Calculated properties

Calculations on Ru on Ta's site in B-Ta2O5 (space group C2/c) with DFT-HSE06 yield a (-1/0) charge transition level above the VBM of 2.28 eV, a (-1/0) charge transition level below the CBM of 2.42 eV, a (-2/-1) charge transition level above the VBM of 2.99 eV, a (-2/-1) charge transition level below the CBM of 1.71 eV, a (-3/-2) charge transition level above the VBM of 3.78 eV and a (-3/-2) charge transition level below the CBM of 0.93 eV.